Computed values

[r2SCAN+rVV10] PdSe₄ (P-1): mass per unit volume = 5.42 g/cm3, decomposition energy (negative if stable) = 109 meV per atom, atomization energy per atom = 3.14 eV per atom, total DOS at the Fermi energy = 0.19 per eV per atom
[r2SCAN] ZrCo2Be2 (I4/mmm): mass per unit volume = 6.32 g/cm3, decomposition energy (negative if stable) = 102 meV per atom, atomization energy per atom = 4.73 eV per atom, total DOS at the Fermi energy = 0.63 per eV per atom
[PBE] Fe2Hf5O12 (P-1): mass per unit volume = 8.76 g/cm3, decomposition energy (negative if stable) = 128 meV per atom, atomization energy per atom = 7.02 eV per atom, total DOS at the Fermi energy = 0.54 per eV per atom
[r2SCAN] NaNiSn (P2₁/c): mass per unit volume = 5.06 g/cm3, decomposition energy (negative if stable) = 207 meV per atom, atomization energy per atom = 3.01 eV per atom, total DOS at the Fermi energy = 0.40 per eV per atom
[PBEsol] HfV₃N₄ (P4/mmm): mass per unit volume = 8.584 g/cm3, mean nearest-neighbour distance = 2.016 angstrom, length of lattice vector a = 2.985 angstrom, c = 8.410 angstrom, ⟨d⟩ from the V site to its 6 NNs = 2.100 angstrom
[PBE] Mo9P (P4/m): mass per unit volume = 9.69 g/cm3, atomization energy per atom = 6.04 eV per atom, total DOS at the Fermi energy = 0.73 per eV per atom
[r2SCAN] CoNi3Al3Si (P1): mass per unit volume = 6.16 g/cm3, decomposition energy (negative if stable) = 42 meV per atom, atomization energy per atom = 4.85 eV per atom, total DOS at the Fermi energy = 0.21 per eV per atom
[r2SCAN] EuNb₂Si₂C (P4/mmm): mass per unit volume = 6.41 g/cm3, atomization energy per atom = 5.89 eV per atom, total DOS at the Fermi energy = 0.54 per eV per atom